Reported measurements

compound & method & cell volume [Å³] \\
\hline
GdAs (NaCl structure, Fm-3m, Z = 4) & experiment & 201.2 \\